At the DD-RSH-CAM level, a Mg atom occupying an In lattice site (MgIn) in ordered In₀.₂₅Ga₀.₇₅N (space group Cm) (remark: further charges may be stable) shows a charge-state transition level (0/-1) referenced to the VBM of 0.61 eV and a charge-state transition level (0/-1) under the CBM of 1.83 eV. At the MVS level, ScGa2AlN4 (space group Pmm2) shows a computed electronic band gap of 3.31 eV. According to r2SCAN, Re₂TbSiC (space group Cmcm) has a ρλ product along the least favorable axis of 32.9 ×10⁻¹⁶ Ω m². According to MS-B86bl, Al₆N₂P₂SbAs (space group P1) (remark: doubtful: it includes the strain energy of another functional's geometry) has a formation energy of -0.54 eV/atom. According to r2SCAN+U, Ra2PtPuO6 (space group Fm-3m) has a fully spin-polarised energy range at the top of the valence band of 0.28 eV and a conduction band edge splitting ΔE_c between spin channels of 0.90 eV. At the r2SCAN level, Cu₂RhO₆Se (space group C2/c) shows a shear modulus of 36.9 GPa, a Young's modulus of 102 GPa, a Poisson's ratio (μ) of 0.38, a theoretical density of 6.07 g/cm³, a bulk modulus (K) of 136 GPa and an A^U of 3.7. At the r2SCAN with HSE06 band edges level, ZnBa₂N₂ (space group I4/mmm) shows a p-type doping limit above the VBM of 0.94 eV and an E_C − E_F at the n-type dopability limit of -0.86 eV. According to r2SCAN, Ga₄SiO₈ (space group C2/m) has an occupation n_2p per O atom of 5.0 and an oxygen 2p band centre (filled states only, valence band top at zero) of -2.88 eV.